First-principles data

Crystal & Symmetry & Theory & Result \\
\hline
wurtzite-derived Mg2SbN3 & - & r²SCAN & unit cell volume (Z = 4) 324.0 Å³ \\
monoclinic AlNbO4 & C2/m & SOGGA & unit cell volume (Z = 4) 280.7 Å³; volume per atom 11.70 Å³ \\
monoclinic La16SnSi23O72 & Cm & r²SCAN & unit cell volume (224 atoms) 3259 Å³; volume per atom 14.55 Å³ \\
orthorhombic AlBN2 & Aem2 & r2SCAN+rVV10 & unit cell volume 161.4 Å³; number of formula units Z 4 \\